Simulation summary

rhombohedral Sr2MgRhZn6 (#166); r2SCAN; R at λ = 450 nm 50 %; R at λ = 550 nm 60 %; R at λ = 633 nm 72 %; R at λ = 650 nm 72 %
CaAuGe (Pnma); r2SCAN; R at λ = 450 nm 50 %; R at λ = 550 nm 47 %; R at λ = 633 nm 42 %; R at λ = 650 nm 42 %